Calculated properties

hexagonal B2Fe3Zr in P6/mmm, No. 191; PBEsol+SOC (remark: other calculations of this phase find no net moment); total magnetic moment: 2.39 μB/formula unit
orthorhombic PdTaTe5 in Cmcm, No. 63; DFT (PBE); total magnetic moment: 0.00 μB/formula unit
tetragonal Ga5V2 in P4/mbm, No. 127; DFT (r2SCAN); total magnetic moment: 0.00 μB/formula unit
tetragonal F4Nd4S5Sr in P4/nmm, No. 129; DFT (r2SCAN) (remark: 4f moments left out); total magnetic moment: 0.00 μB/formula unit
orthorhombic Cu2SSnTe2 in Imm2, No. 44; DFT (PBEsol); total magnetic moment: 0.00 μB/formula unit
SmBiMoO5 in C2/m; r²SCAN+rVV10 (remark: 4f moments left out); total magnetic moment: 0.00 μB/formula unit
C15 Rh2Sr; DFT (PBE); total magnetic moment: 0.00 μB/formula unit
tetragonal Fe2Ir2MnPt in P4/mmm, No. 123; DFT (PBE); total magnetic moment: 0.00 μB/formula unit
FeAg3F7 in Cmmm; TPSS (remark: other calculations of this phase find no net moment); total magnetic moment: 3.98 μB/formula unit
tetragonal F8FeMn3 in P-4, No. 81; PBE+U; total magnetic moment: 0.00 μB/formula unit
tetragonal Ni5SnTe2 in I4/mmm, No. 139; r²SCAN+rVV10 (remark: the magnetic order is undecided); total magnetic moment: 0.00 μB/formula unit
Ba3Y2P4 in P21/m; DFT (r2SCAN); total magnetic moment: 0.00 μB/formula unit
Heusler GaNi2V; optB86b-vdW; total magnetic moment: 0.00 μB/formula unit
tetragonal CrCuTe2 in P-4m2, No. 115; r²SCAN+rVV10 (remark: another spin order may be lower); total magnetic moment: 3.00 μB/formula unit
Co3Ag in Pmmm; DFT (r2SCAN) (remark: another spin order may be lower); total magnetic moment: 5.62 μB/formula unit
tetragonal MnS2Zn in P4/mmm, No. 123; DFT (PBEsol) (remark: another spin order may be lower); total magnetic moment: 4.25 μB/formula unit
B2 PdAl in Pm-3m; DFT (r2SCAN); total magnetic moment: 0.00 μB/formula unit
orthorhombic GaScSeTe2 in Cmc2_1, No. 36; r²SCAN+rVV10; total magnetic moment: 0.00 μB/formula unit
orthorhombic GaSbSe in Pbam, No. 55; r²SCAN+D4; total magnetic moment: 0.00 μB/formula unit
Mg2PBr in Pna21; DFT (r2SCAN); total magnetic moment: 0.00 μB/formula unit
cubic Ag3Zn in Pm-3m, No. 221; DFT (r2SCAN); total magnetic moment: 0.00 μB/formula unit
monoclinic CoMn4Pt in P2_1/m, No. 11; DFT-LDA (remark: doubtful: the run may have ended in a false, metastable or unconverged electronic or spin state); total magnetic moment: 0.00 μB/formula unit
triclinic AgO6PuZn2 in P1, No. 1; r²SCAN+U; total magnetic moment: 0.00 μB/formula unit
cubic FeMnPdSi in F-43m, No. 216; DFT (PBEsol) (remark: another spin order may be lower); total magnetic moment: 4.93 μB/formula unit